First-principles data

Formula & Symmetry & Case & Functional & Remark & Result \\
\hline
Mg$_{12}$In$_3$Bi & P4/mmm, no. 123 & - & r²SCAN & - & DOS at the Fermi level (SOC included) 0.43 per eV per atom \\
MgTi$_2$Cu$_3$ & P4/mmm, no. 123 & - & LDA & - & net spin moment 0.15 μB/atom \\
ZnAlAsSe & R3m, no. 160 & - & r²SCAN & - & computed energy gap 2.00 eV \\
Zr2V2Cu3AgGa8 & Fmm2 & - & r²SCAN & - & enthalpy of formation -0.18 eV per atom \\
Y$_4$SiGeTe$_2$ & P2/m, no. 10 & Bi$_\text{Te}$ center (site 1 of 2), 1 in 8 & r²SCAN+rVV10+SOC & doubtful: it includes the strain energy of another functional's geometry & substitution energy 1.81 eV \\
MnIrO4 & Cmmm & - & r²SCAN+U & - & net spin moment 0.35 μB/atom \\
La$_2$Y$_2$GePTe$_2$ & Cmmm, no. 65 & 1 + 1 superlattice & r²SCAN+SOC & - & electronic density of states near the Fermi level (within about 0.4 eV) 0.279 states/eV per atom \\
Ag(110) deposited on Hf$_5$Al$_3$N(10$\bar{1}$0) & - & - & r²SCAN+rVV10 & - & separation work 2.58 J m⁻²; d$_{min}$ (film–substrate) 2.51 Å; contact potential V$_c$ -0.468 eV \\
CaAuF$_5$ & P$\bar{1}$, no. 2 & - & r²SCAN with spin–orbit coupling & - & spin-orbit-induced spin splitting in the valence band 0.00 meV; spin-splitting parameter α of the valence band 0.00 eV Å; spin splitting of the conduction band 0.00 meV; k-linear conduction-band spin-splitting coefficient 0.00 eV Å \\
Ni$_5$GeAs & P4/mmm, no. 123 & - & PET-OMat-S (machine-learned potential) & - & isotropic shear modulus μ (Hill approximation) 67.82 GPa; isotropic Young's modulus in the Voigt–Reuss–Hill (VRH) scheme 180.0 GPa; single-crystal elastic constant C11 237.6 GPa; single-crystal elastic constant C12 128.2 GPa; single-crystal elastic constant C13 150.8 GPa; single-crystal elastic constant C33 230.2 GPa \\
Y$_5$RhS$_4$ & I4/mmm, no. 139 & - & r²SCAN & - & Re(ε) at 633 nm -2.1; imaginary part of the dielectric function at 633 nm 5.9 \\
Li$_2$TaNbO$_6$ & R3, no. 146 & - & r²SCAN & - & max. thickness-shear k² 40.5 %; maximum clamped-film piezoelectric constant e$_{31}$,f 3.82 C/m2; (e$_{31}$,f²/ε)_max 36.5 GPa \\